CuTa2O6 in Immm was studied in r2SCAN+U, where its volume per atom equals 11.8 Å^3/atom.